With mBEEF, we obtain for BaRaTe<sub>6</sub> (P-4) a calculated bandgap energy of 1.25 eV. With r2SCAN+U, with HSE06's ε∞, we obtain for α-nickel(II) molybdate a frequency of the highest optical mode at the Γ point (LO–TO splitting included) of 1024 cm⁻¹. Calculations on Fm-3m Au(111) on P21 HfZrO4(001) [ferroelectric hafnia (100)], fit 3 with r2SCAN+rVV10 (remark: this method failed a lab check: work of separation) yield a work per unit area to separate the interface into two free surfaces of 0.709 J/m². With r2SCAN+rVV10 with HSE06 band edges, we obtain for cubic Cu<sub>3</sub>TaSe<sub>4</sub>(110) with a cubic FeCo(110) overlayer (remark: this method failed a lab check: a barrier's change between two metals on one substrate) an n-SBH of 1.20 eV and a p-SBH of 1.20 eV. With r²SCAN, we obtain for MgTiFe4 (F-43m) a nearest-neighbour Fe–Fe distance of 2.43 Å, a closest Mg–Fe contact distance of 2.85 Å and a closest Ti–Fe contact distance of 2.85 Å. Calculations on Ca4BiSbI2 (P2/m) with r2SCAN with spin–orbit coupling yield a r²SCAN energy gap with spin-orbit interaction of 0.96 eV. With r2SCAN+rVV10, we obtain for face-centered cubic Al(111)/palmierite-type Ba<sub>3</sub>P<sub>2</sub>O<sub>8</sub>(0001) (remark: this method failed a lab check: work of separation) a work per unit area to separate the interface into two free surfaces of 0.323 J/m². Calculations on TiTaNi<sub>14</sub> (P4/mmm) with r²SCAN yield an average Bader volume of Ti of 8.8 Å3, an average Bader volume of Ta of 12.2 Å3 and an average Bader volume of Ni of 11.3 Å3. With r²SCAN, we obtain for SrPdCu<sub>4</sub> (F-43m) an average QTAIM charge of Sr of 1.28 e, an average QTAIM charge of Pd of -0.59 e and an average QTAIM charge of Cu of -0.17 e. In experiments on V2O5 (Pmmn), the static permittivity is 13.84. With r²SCAN, we obtain for α-divanadium pentoxide a low-frequency dielectric constant of 16.6. Calculations on Pb<sub>2</sub>NiCl<sub>6</sub> (P2<sub>1</sub>/c) with r2SCAN+U+rVV10 yield an occupied Cl 3p band center relative to the valence band maximum of -1.76 eV. Calculations on Y3AlO6 (Cmc21) with r²SCAN (remark: signs depend on the cell's orientation) yield a piezoelectric strain coefficient d<sub>15</sub> of 5.6 pC/N, a piezoelectric strain coefficient d<sub>24</sub> of 2.3 pC/N, a piezoelectric strain coefficient d<sub>31</sub> of -0.2 pC/N, a piezoelectric strain coefficient d<sub>32</sub> of -2.0 pC/N and a piezoelectric strain coefficient d<sub>33</sub> of 1.3 pC/N. Calculations on Na4Y3BiO8 (R-3m) with r²SCAN yield a conduction-band density-of-states effective mass of 3.4 mₑ, a CB effective density of states at room temperature of 1.6e+20 per cm³, an energy separation to the next conduction band of 0.40 eV, a m<sub>h</sub> of 1.8 mₑ, a hole DOS effective mass of 7.9 mₑ and a hole effective density of states (Nv) at room temperature of 5.5e+20 per cm³. With r²SCAN, we obtain for Gd<sub>2</sub>TiO<sub>5</sub> (Pnma) a ratio of bulk modulus to shear modulus of 2.14, a longitudinal sound velocity v<sub>L</sub> of 5.91 km s⁻¹, a S-wave velocity V<sub>S</sub> of 3.17 km s⁻¹, an average sound speed v<sub>avg</sub> of 3.54 km s⁻¹, a characteristic Debye temperature Θ of 438 K and a minimum lattice thermal conductivity κ<sub>min</sub> of 1.2 W/mK. Calculations on Sr vacancy in Sr2Si2Se5 (P21/c) (site 4e at 0.02 0.16 0.47, in the growth that favours it most) with r2SCAN+rVV10 with HSE06 band edges (remark: further charges may be stable) yield an energy of defect formation with the Fermi level at the gap centre of 0.78 eV. With r2SCAN with spin–orbit coupling, we obtain for electron transport in Ba<sub>3</sub>Ga<sub>4</sub>O<sub>9</sub> (P-1) a Seebeck coefficient α for a doping density of 1e+18/cm³ at room temperature of -372 μV K⁻¹, a Seebeck coefficient α for a doping density of 1e+19/cm³ at room temperature of -184 μV K⁻¹ and a Seebeck coefficient α for a doping density of 1e+20/cm³ at room temperature of -55 μV K⁻¹.